Computed values

| crystal | space group | system | method | result |
|---|---|---|---|---|
| ordered Ga1.5Al0.5NP | Amm2 | Ga-site Zn (site 1 of 2), substituted fraction x = 1/18 | r2SCAN+SOC | substitution energy 0.8 eV |
| CsGaH4 | P42/nmc | - | r2SCAN shifted to the HSE06 gap | refractive index at long wavelengths 1.60; electronic permittivity 2.56; refractive index at 589 nm 1.63; birefringence at long wavelengths 0.001; birefringence at 589 nm 0.001; Abbe number 33 |
| TaTe4 | P4/ncc | at 600 K | r2SCAN+rVV10 | cubic forces at classical thermal displacements percent of harmonic 22; four phonon percent of heat carrying phonons scattering 5; tunnelling percent of conductivity 12 |
| CaSnIrO6 | P-31c | - | r²SCAN | distance to the next valence band of its spin 0.00 eV |